DFT-r2SCAN predicts that orthorhombic Tm2YbS4 [Pnma, orthorhombic] has a volume of the unit cell (Z = 4) of 626.9 Å³.
r2SCAN+D4 gives trigonal TiTeS [P3m1, trigonal] a cell volume of 71.16 Å³ and a number of atoms in the cell of 3.
DFT-r2SCAN gives orthorhombic SrCaSi [Pnma, orthorhombic] a volume of the conventional unit cell of 362.9 Å³, a number of atoms in the cell of 12 and a volume per atom of 30.24 Å³.
DFT-HSE06 predicts that trigonal Gd2O(CO3)2 [P321, trigonal] has a volume of the unit cell (33 atoms) of 401.6 Å³.
MACE-MPA-0 (machine-learned potential) gives tetragonal Ca2FeSnO6 [P4/mmm, tetragonal] a unit cell volume (Z = 1) of 125.3 Å³ and a volume per atom of 12.53 Å³.
CHGNet 0.3.0 (machine-learned potential) gives orthorhombic Ag3LiS2 [Ibam, orthorhombic] (remark: doubtful: it relaxed to a cell whose proportions differ from the given one's by over 8%) a volume of the conventional unit cell (Z = 4) of 520.6 Å³.
DFT-r2SCAN gives rhombohedral Al5SiP4 [R3m, rhombohedral] a volume of the unit cell (hexagonal axes, 30 atoms) of 630.9 Å³.
r2SCAN+rVV10 predicts that orthorhombic ordered Hf0.75Zr0.25O2 [Amm2, orthorhombic] has a unit cell volume of 264.9 Å³ and a number of atoms in the cell of 24.
DFT-r2SCAN gives YCo2Pb [Pmma] a volume of the unit cell of 155.2 Å³, a number of atoms in the cell of 8 and a volume per atom of 19.40 Å³.
rigid-ion Morse (force field) gives alpha-quartz SiO2 [P3221] a unit cell volume of 114.1 Å³, a number of formula units Z of 3 and a volume per atom of 12.68 Å³.
DFT-PBEsol gives tetragonal magnesium molybdate [I41/amd, tetragonal] a cell volume of 298.9 Å³, a number of atoms in the cell of 24 and a volume per atom of 12.45 Å³.
DFT-r2SCAN gives orthorhombic BaSrThO4 [Cmc21, orthorhombic] a unit cell volume (28 atoms) of 509.9 Å³ and a volume per atom of 18.21 Å³.
DFT-r2SCAN predicts that monoclinic CuNiSe3 [C2/m, monoclinic] has a volume of the unit cell (Z = 4) of 373.4 Å³.
DFT-r2SCAN gives chalcopyrite silver gallium telluride a volume of the unit cell (16 atoms) of 491.4 Å³.
SOGGA gives In2Pd4SnSbBi2 [Cm] a volume of the conventional unit cell (20 atoms) of 436.6 Å³.
r2SCAN+rVV10 predicts that VSb2Se7 [P-1] has a cell volume (80 atoms) of 2222 Å³ and a volume per atom of 27.77 Å³.
MACE-MPA-0 (machine-learned potential) predicts that tetragonal VMnIn [I4mm, tetragonal] has a cell volume (6 atoms) of 91.35 Å³.
MACE-MPA-0 (machine-learned potential) predicts that NaAlSi [P4/nmm] has a cell volume V of 122.4 Å³ and a number of formula units Z of 2.
DFT-PBEsol gives orthorhombic LaNiIn2Si [Imm2, orthorhombic] a cell volume V of 206.9 Å³, a number of atoms in the cell of 10 and a volume per atom of 20.69 Å³.
r2SCAN+rVV10 predicts that monoclinic C14H14Cl2N4O4 [P21/c, monoclinic] has a unit cell volume (76 atoms) of 757.7 Å³.
PET-OMat-S (machine-learned potential) gives tetragonal MnFe2Al3 [P4/mmm, tetragonal] a cell volume (Z = 1) of 73.12 Å³ and a volume per atom of 12.19 Å³.
DFT-HSE06 gives rhombohedral AuPd4 [R-3m, rhombohedral] a unit cell volume (hexagonal axes) of 231.7 Å³, a number of formula units Z of 3 and a volume per atom of 15.45 Å³.
DFT-r2SCAN gives cubic Co4ZnAl3 [Im-3m, cubic] a volume of the conventional unit cell of 180.5 Å³ and a number of formula units Z of 2.
DFT (LDA) predicts that rocksalt niobium carbide [Fm-3m, cubic] has a unit cell volume (8 atoms) of 86.67 Å³.
DFT-PBEsol gives tetragonal AgCuZnGeTe4 [I-4, tetragonal] a cell volume V (Z = 2) of 449.8 Å³.
DFT-HSE06 gives MgSn2ZnTe4 [C2/m] a conventional cell volume (16 atoms) of 456.4 Å³ and a volume per atom of 28.53 Å³.
DFT-r2SCAN predicts that tetragonal La2CoInSn [P4/mmm, tetragonal] has a cell volume of 135.0 Å³ and a number of formula units Z of 1.
PET-OMat-S (machine-learned potential) predicts that trigonal Na3K3Zn2NiO6 [P31m, trigonal] has a unit cell volume (Z = 1) of 331.2 Å³ and a volume per atom of 22.08 Å³.
MACE-MPA-0 (machine-learned potential) predicts that Sn2SiGeO8 [Immm] has a cell volume of 255.6 Å³ and a number of atoms in the cell of 24.
MACE-MPA-0 (machine-learned potential) gives AgInOSe [I212121] a volume of the conventional unit cell (Z = 4) of 345.7 Å³ and a volume per atom of 21.61 Å³.
DFT-PBEsol gives tetragonal RuRhAl2 [P4/mmm, tetragonal] a cell volume (Z = 1) of 52.48 Å³ and a volume per atom of 13.12 Å³.
DFT-PBEsol gives LiAlS2 [I-42d] a cell volume of 315.7 Å³, a number of atoms in the cell of 16 and a volume per atom of 19.73 Å³.